Computed values

* Y2O2(O2) (space group C2/m, No. 12), (001) facet, outermost layer O, subsurface Y: r2SCAN outward displacement of the outermost O atoms relative to the slab centre 0.00 angstrom
* Ti2SbS (space group R3m, No. 160): r2SCAN heat of formation -1.00 eV per atom
* Sr4MgZn (space group P4/mmm): r2SCAN wavelength of the reflectance dip 400 nm, reflectivity at the dip 39 %
* Y4AuZn3 (space group P4/mmm, No. 123): r2SCAN calculated band gap with SOC 0.00 eV
* K2RhCl2F4 (space group I4/mmm, No. 139): r2SCAN shifted to the HSE06 gap calculated absorption onset relative to the band gap 0.33 eV, lowest photon energy with direct absorption coefficient α_dir ≥ 10 μm⁻¹ 5.11 eV, direct-transition absorption coefficient α(589 nm) 0.44 per μm, ideal solar cell efficiency for a 0.5 μm thick absorber with direct absorption only 6.1 %
* LiTlSe2 (space group I-42d, No. 122): r2SCAN+rVV10 energy above hull (E_hull) 0.0 meV atom⁻¹, E_coh 3.06 eV per atom, calculated density 5.73 g cm⁻³, formation energy per atom including spin-orbit coupling -0.715 eV per atom
* Ag3NbO4 (space group C2/c, No. 15): r2SCAN shear modulus μ 13.0 GPa, Young's modulus 36.3 GPa, Poisson's ratio σ 0.40, calculated density 6.47 g cm⁻³, incompressibility K 49.3 GPa, AU 1.8
* MnGe(SO4)3 (space group R3c, No. 161): r2SCAN+U (remark: without LO-TO splitting) ω_max(Γ) 1354 cm^-1
* DyMoO4Br (space group P-1, No. 2): r2SCAN shear modulus μ 20.5 GPa, Young's modulus 52.4 GPa, Poisson's ratio σ 0.27, calculated density 5.42 g cm⁻³, incompressibility K 30.6 GPa, AU 7.1
* Rb2AgNbO4 (space group I-42m, No. 121): TM atomic volume 20.3 Å3/atom
* MgVF4 (space group Cmmm): r2SCAN+U heat of formation -3.42 eV per atom
* Hf4AsTe5 (space group C2/m, No. 12): r2SCAN+rVV10 mean Bader charge on hafnium atoms 1.70 e, mean Bader charge on arsenic atoms -1.94 e, mean Bader charge on tellurium atoms -0.97 e
* Ba2Ge (space group Pnma, No. 62): r2SCAN calculated density 4.92 g cm⁻³, formation energy ΔEcp relative to the most competing phases -66 meV atom⁻¹, E_coh 3.29 eV per atom
* SrNH (space group Pnma), P on N's site, in the growth that favours it most: r2SCAN with HSE06 band edges (remark: further charges may be stable) energy of defect formation with the Fermi level at the gap centre 1.96 eV
* monoclinic ZrO2 (space group P21/c, No. 14), defect pair of a Ca-on-Zr substitution and a Ca-on-Zr substitution: HSE06 (remark: the host may rearrange around Ca_Zr–Ca_Zr(+1); a lower state of Ca_Zr–Ca_Zr(+1) may be missing; the host may rearrange around Ca_Zr–Ca_Zr(0)) charge-state transition level (1+/0) referenced to the VBM 0.51 eV, charge-state transition level (1+/0) under the CBM 4.69 eV
* Ba5Pt2Ag (space group I4/mcm, No. 140): r2SCAN hyperbolic bandwidth 0.00 eV, mean interband ε″ (800–2500 nm) 33
* Mg3Ni4Ga (space group I4/mmm, No. 139): r2SCAN Ni 3d PDOS per atom integrated over occupied states 9.0, mean energy of the filled nickel 3d states measured from the Fermi level -1.95 eV, Ga 4s PDOS per atom integrated over occupied states 1.4, mean energy of the filled gallium 4s states measured from the Fermi level -7.34 eV, Ga 4p PDOS per atom integrated over occupied states 3.1, mean energy of the filled gallium 4p states measured from the Fermi level -3.71 eV
* V4Mo (space group R-3m, No. 166), at a pressure of 16 GPa: HSE06 (remark: doubtful: the k-mesh, or the interpolation on it, may be too coarse) lowest optical phonon frequency at Γ (imaginary shown as negative) 215.3 cm^-1
* Pd(NO3)2 (space group P21/c, No. 14), electrons: HSE06+SOC (remark: The electrons are so heavy that they may hop rather than move in bands, which the calculation assumes) Seebeck coefficient α for a doping density of 1e+18/cm³ at 900 K -854 μV/K, Seebeck coefficient α for a doping density of 1e+19/cm³ at 900 K -656 μV/K, Seebeck coefficient α for a doping density of 1e+20/cm³ at 900 K -458 μV/K, Seebeck coefficient α for a doping density of 1e+21/cm³ at 900 K -256 μV/K
* Rb2CoBeH6 (space group P-3m1): HSE06 calculated energy gap for one spin direction 4.63 eV
* AuCr2S4 (space group Fd-3m): r2SCAN C11 119 GPa, C12 84.7 GPa, C44 31.7 GPa
* BaMgMnTe3 (space group Cmcm, No. 63): r2SCAN+rVV10 and PBEsol+U static dielectric constant ε0 15.3
* Ag3(SeO4)F (space group P-43m, No. 215), holes: HSE06+SOC Seebeck coefficient α for a doping density of 1e+18/cm³ at 900 K 844 μV/K, Seebeck coefficient α for a doping density of 1e+19/cm³ at 900 K 646 μV/K, Seebeck coefficient α for a doping density of 1e+20/cm³ at 900 K 448 μV/K, Seebeck coefficient α for a doping density of 1e+21/cm³ at 900 K 259 μV/K
* Li4OBr2 (space group I4/mmm, No. 139), (110) in-plane biaxial strain of +2%, no out-of-plane cell relaxation: revTPSS harmonic mean of the directional hole effective masses 1.880 m₀